First-principles data

Q: What does r2SCAN+rVV10 give for Ge7N8 (space group No. 8)?
A: The total spin moment is 0.00 μB/formula unit.

Task: estimate the r2SCAN+rVV10 result for Sc5AsTe5 (space group No. 12).
Answer: total magnetic moment per formula unit 0.00 μB

Task: estimate the r2SCAN+rVV10 result for K2SrTh4Mg6P6N4S (space group No. 139).
Answer: total spin moment per formula unit 0.00 μB

Task: estimate the PBEsol result for TbY2Si6 (terbium yttrium silicide) (space group No. 166) (remark: not the ground state).
Answer: net moment 5.43 μB/formula unit

Q: What does HISS give for Mn3Fe2Pt intermetallic (space group No. 156) (remark: not the ground state)?
A: The net magnetic moment is 19.21 μB per formula unit.

Q: What does r2SCAN+D4 give for Y4ZrN3Cl4 (space group No. 166)?
A: The total spin moment is 0.00 μB/formula unit.

Task: estimate the r2SCAN result for Ca6Zn2Ga intermetallic (space group No. 71).
Answer: magnetic moment per formula unit 0.08 μB

Q: What does r2SCAN+rVV10 give for Cu3SF (space group Pbcm)?
A: The magnetic moment is 0.00 μB/formula unit.

Q: What does r2SCAN+SOC give for VFe2 intermetallic (space group No. 139) (remark: doubtful)?
A: The magnetic moment per formula unit is 3.39 μB.

Task: estimate the r2SCAN result for GaAl3O6 (gallium aluminum oxide) (space group No. 148).
Answer: net magnetic moment 0.00 μB per formula unit

Q: What does r2SCAN give for ScHf4N4 (space group I4/m)?
A: The magnetic moment is 0.00 μB per formula unit.

Q: What does r2SCAN give for BaLa5Zn4 intermetallic (space group No. 123)?
A: The magnetic moment is 2.06 μB/formula unit.